C₁₆H₁₂CdN₁₀S₂ (No. 2) | r²SCAN+rVV10 | EFG tensor eigenvalue V_zz for Cd 8.72 ×10²¹ V/m² | Cd-site field-gradient asymmetry parameter 0.54 | EFG tensor eigenvalue V_zz for S 20.9 ×10²¹ V/m² | S-site field-gradient asymmetry parameter 0.26 | modulus of the sulfur nuclear quadrupole coupling e²Qq/h 35.0 MHz | highest NQR transition frequency for S 17.7 MHz
LaInS2 (P63/mmc) | r²SCAN+rVV10 | EFG tensor eigenvalue V_zz for La 4.81 ×10²¹ V/m² | La-site field-gradient asymmetry parameter 0.00 | modulus of the lanthanum nuclear quadrupole coupling e²Qq/h 23.9 MHz | highest NQR transition frequency for La 5.13 MHz | EFG tensor eigenvalue V_zz for In -2.40 ×10²¹ V/m² | In-site field-gradient asymmetry parameter 0.00
elpasolite Rb2NaAlF6 (Fm-3m) | r2SCAN | EFG tensor eigenvalue V_zz for Rb 0.00 ×10²¹ V/m² | EFG tensor eigenvalue V_zz for Na 0.00 ×10²¹ V/m² | EFG tensor eigenvalue V_zz for Al 0.00 ×10²¹ V/m² | EFG tensor eigenvalue V_zz for F 6.56 ×10²¹ V/m² | F-site field-gradient asymmetry parameter 0.00
hexagonal BaVS3 (P63/mmc) | r2SCAN | EFG tensor eigenvalue V_zz for Ba 6.14 ×10²¹ V/m² | Ba-site field-gradient asymmetry parameter 0.00 | modulus of the barium nuclear quadrupole coupling e²Qq/h 35.0 MHz | highest NQR transition frequency for Ba 17.5 MHz | EFG tensor eigenvalue V_zz for V -1.16 ×10²¹ V/m² | V-site field-gradient asymmetry parameter 0.00